Computed values

Calculations on C8H34Al2N6O16P4 (#2) with r2SCAN+rVV10 yield a VB1–VB2 splitting of 0.04 eV.
With HSE06 hybrid DFT, we obtain for RuInO4 (#14) a calculated band gap of 1.77 eV.
Calculations on GdLa3O4Cl4 (#25) with HSE06 hybrid DFT yield a calculated band gap of 5.75 eV.
Calculations on the Pd(110) [Fm-3m]/LuVO4(100) [I4_1/amd] interface with r2SCAN+rVV10 yield a shortest nearest-neighbour distance across the interface of 2.05 Å and an interfacial dipole energy of -0.0286 eV.
Calculations on CaLa4Y3Te8 (R-3m) with r2SCAN+rVV10 yield an electronic density of states N(E_F) with SO coupling of 0.57 per eV per atom.
Calculations on CaSiP2O8 (#12) with r2SCAN meta-GGA yield a principal EFG component V_zz at the Ca site of -3.52 ×10²¹ V/m², a Ca-site field-gradient asymmetry parameter of 0.69, a magnitude of e²qQ/h at the Ca site of 3.48 MHz, a highest Ca NQR frequency of 0.707 MHz, a principal EFG component V_zz at the Si site of -2.34 ×10²¹ V/m² and a Si-site field-gradient asymmetry parameter of 0.23.
With r2SCAN+U+rVV10, we obtain for Tl2MnCl2F2 (I4/mmm) a formation energy from the elements of -1.90 eV atom⁻¹.
With HSE06 hybrid DFT, we obtain for Ba4TeS3 (Cmmm) a clamped-ion dielectric permittivity ε(∞) of 4.58, an index of refraction (n) of 2.14, a double refraction of 0.009, a normal-incidence reflectance below the band gap of 0.132 and an optical polarizability of 36.6 Å³ per formula unit.
With optB88-vdW, we obtain for a neutral As vacancy in Ca6NiAs2 (P-62m) (27-atom cell, from the pure elements) (remark: doubtful: it includes the strain energy of another functional's geometry) a formation energy E_f of 3.50 eV.
With r2SCAN meta-GGA, we obtain for BiGaPd5 (#123) a magnitude of e²qQ/h at the Bi site of 274 MHz and a highest Bi NQR frequency of 45.6 MHz.
Calculations on holes in CuLaBaSe2S (#63) with r2SCAN with spin–orbit coupling yield a maximum power factor divided by relaxation time at 300 K with a Seebeck coefficient magnitude of at least 100 μV/K of 7.4 ×10¹⁰ W/(m K² s).
Calculations on ZnHf2N (#166) (+2.4% (0001) biaxial strain) with PET-OMat-S (machine-learned potential) yield a V/N of 16.1 Å3/atom.
Calculations on Au8Ag2Rh (#12) with r2SCAN meta-GGA yield a real part of the relative permittivity at 633 nm of -15 and an absorptive part ε_2 of the complex permittivity for 633 nm light of 15.
Calculations on ordered RhIn0.5Ga0.5 (#123) with r2SCAN meta-GGA yield a lightness (L*) of 74, a CIELAB a* of 0.00, a b* value of 0.00 and a C* of 0.00.
With r2SCAN+rVV10, we obtain for PaSc3Tl3Se8 (#166) a Sc–Se nearest-neighbor distance of 2.73 Å, a Pa–Se nearest-neighbor distance of 2.85 Å and a Tl–Se nearest-neighbor distance of 3.27 Å.
With r2SCAN meta-GGA, we obtain for AgHoSe2 (#19) (remark: 4f levels left out) a pressure coefficient of the band gap dE_g/dP of -48.9 meV/GPa, a calculated hydrostatic deformation potential of the gap (dE_g/dlnV) of 2.83 eV, a calculated rate of change of the minimum vertical gap with the natural logarithm of volume of 2.83 eV and a bulk modulus −V(∂P/∂V) of 57.8 GPa.